Simulation summary

PdCu₂Zn₃ (space group P4/mmm); r2SCAN; unit cell volume (6 atoms) 77.78 Å³
Ca₂PbWO₆ (space group C2/c); r2SCAN+U; unit cell volume (40 atoms) 578.4 Å³